Simulation summary

1. SnCdS2 (space group C2): DFT (r2SCAN) (remark: doubtful: it relaxed to a cell whose proportions differ from the given one's by over 8%) cell volume 204.5 Å³, number of formula units Z 2
2. LiSb3O4F2 (space group Amm2): DFT (PBEsol) (remark: doubtful: two programs disagree under PBEsol) cell volume 311.1 Å³, number of formula units Z 2, volume per atom 15.55 Å³